When YNbO4 (space group Cmmm) is calculated with GGA-PBE, the volume of the conventional unit cell is 162.1 Å³ and the number of formula units Z is 2. We ran PET-OMAD-S (machine-learned potential) on the Sr-Li-Mg-In compound Sr6LiMgIn4 (space group C2/m) and found that its cell volume V is 787.7 Å³ and its number of formula units Z is 2.